{"formula": "AlB2-type lutetium diboride (LuB2)", "xc": "PBEsol, harmonic, at constant volume", "vibrational heat capacity at 298 K from PBEsol harmonic phonon calculations [J/(mol K)]": 52.2}